Computed values

Au5Ir (C2/m)
functional: LAK
remark: another spin order may be lower
net moment: 0.86 μB/formula unit

Nb9O (P-3m1)
functional: r2SCAN meta-GGA
net moment: 0.00 μB/formula unit

WZr (R-3m)
functional: r2SCAN meta-GGA
net moment: 0.01 μB/formula unit

Co3Sc2Ta (Cmmm)
functional: r2SCAN meta-GGA
net moment: 2.15 μB/formula unit

BLiNiO3 (P-1)
functional: r²SCAN+U
net moment: 0.00 μB/formula unit

Zr4Al3Pb2C5 (R3m)
functional: r2SCAN meta-GGA
remark: the magnetic order is undecided
net moment: 0.00 μB/formula unit

Ag8Ga7MoS12Te4 (P1)
functional: r2SCAN meta-GGA
net moment: 0.00 μB/formula unit

Ni5Si (P4/mmm)
functional: r2SCAN meta-GGA
remark: the magnetic order is undecided
net moment: 2.0 μB/formula unit

Al4MnNi2 (R-3m)
functional: r2SCAN meta-GGA
remark: other calculations of this phase find no net moment
net moment: 3.31 μB/formula unit

Co4CuGa5 (P4/mmm)
functional: r2SCAN meta-GGA
remark: other calculations of this phase find no net moment
net moment: 2.02 μB/formula unit

CsI3 (Pnma)
functional: r²SCAN+rVV10
net moment: 0.00 μB/formula unit

LaTe (P-6m2)
functional: DFT (PBEsol)
net moment: 0.51 μB/formula unit

Ag3NaO2 (Ibam)
functional: HSE06 hybrid DFT
net moment: 0.00 μB/formula unit

KNiO2 (Pmmn)
functional: r²SCAN+rVV10
net moment: 0.00 μB/formula unit

Sc3Fe4AlGe (I212121)
functional: r2SCAN meta-GGA
remark: the magnetic order is undecided
net moment: 0.00 μB/formula unit

Sr3GeO5 (Pa-3)
functional: DFT (PBEsol)
net moment: 0.00 μB/formula unit